Calculated properties

We ran N12 on La3FeSn (P4mm) and found that its frequency of the lowest Γ-point optical mode (negative values denote imaginary frequencies) is 22.89 cm⁻¹.

We ran PBEsol on rhombohedral Lu2SbTe (R3m) and found that its frequency of the lowest Γ-point optical mode (negative values denote imaginary frequencies) is 91.62 cm⁻¹, its ρab (phonon-limited, 300 K) is 40.23 μΩ-cm, its c-axis ρe-ph at 300 K is 118.2 μΩ-cm, its λe-ph is 0.389 and its electron mean free path λ (300 K) is 4.526 nm.

When BaSi2 (P6/mmm) (-1% uniaxial strain along [11-20]) is calculated with BEEF-vdW, the frequency of the lowest Γ-point optical mode (negative values denote imaginary frequencies) is -68.05 cm⁻¹.

When rhombohedral Cu6As2O6SeS (R3) is calculated with PBEsol, the frequency of the lowest Γ-point optical mode (negative values denote imaginary frequencies) is -51.72 cm⁻¹.

We ran LDA on tetragonal Cu2CdSiSe4 (I-42m) and found that its frequency of the lowest Γ-point optical mode (negative values denote imaginary frequencies) is 47.30 cm⁻¹.

We ran r2SCAN on monoclinic ordered InP0.6As0.2Sb0.2 (Cm) (under biaxial strain of +2.25% in the (001) plane) and found that its frequency of the lowest Γ-point optical mode (negative values denote imaginary frequencies) is 46.20 cm⁻¹.

When monoclinic zinc metavanadate (C2) (under biaxial strain of -1.5% in the (100) plane) is calculated with PBEsol, the frequency of the lowest Γ-point optical mode (negative values denote imaginary frequencies) is 26.65 cm⁻¹, the average high-frequency dielectric constant is 5.214 and the polarization-averaged long-wavelength refractive index is 2.284.

When tetragonal SrMgAu5 (I-4m2) is calculated with PET-MAD-S 1.6 (machine-learned potential), the frequency of the lowest Γ-point optical mode (negative values denote imaginary frequencies) is 45.94 cm⁻¹.

When cubic Rb2ZnF6 (Fm-3m) is calculated with HISS (remark: doubtful: the run may have ended in a false, metastable or unconverged electronic or spin state), the frequency of the lowest Γ-point optical mode (negative values denote imaginary frequencies) is -1387 cm⁻¹.

When RuRhInSn (F-43m) is calculated with SOGGA11, the frequency of the lowest Γ-point optical mode (negative values denote imaginary frequencies) is 126.6 cm⁻¹.

When gamma′-tetracobalt nitride is calculated with r2SCAN, the frequency of the lowest Γ-point optical mode (negative values denote imaginary frequencies) is 139.5 cm⁻¹.

We ran r2SCAN on GaBAs2 (P3m1) (-1.2% biaxial strain in the (0001) plane) and found that its frequency of the lowest Γ-point optical mode (negative values denote imaginary frequencies) is 83.84 cm⁻¹, its directionally averaged lattice thermal conductivity κL at 300 K is 54.17 W/(m·K), its lattice thermal conductivity κ⊥ (normal to c) at 300 K is 59.86 W/(m·K), its κph ∥ c at 300 K is 42.79 W/(m·K) and its κl,avg (300 K, no isotope scattering) is 55.88 W/(m·K).

When Cd5S3Te2 (I-4m2) (-0.75% uniaxial strain along [001]) is calculated with PBEsol, the frequency of the lowest Γ-point optical mode (negative values denote imaginary frequencies) is 27.11 cm⁻¹.

When monoclinic Cs2Rb3LiF6 (C2) is calculated with PET-MAD-S 1.6 (machine-learned potential), the frequency of the lowest Γ-point optical mode (negative values denote imaginary frequencies) is -112.2 cm⁻¹.

We ran HSE06 on Zn3In2O6 (R3m) and found that its frequency of the lowest Γ-point optical mode (negative values denote imaginary frequencies) is 56.07 cm⁻¹.

We ran PET-OMat-S (machine-learned potential) on tetragonal CaPtGeSi2 (I4mm) (in the unit cell of CaNiGeSi2) and found that its frequency of the lowest Γ-point optical mode (negative values denote imaginary frequencies) is 101.2 cm⁻¹.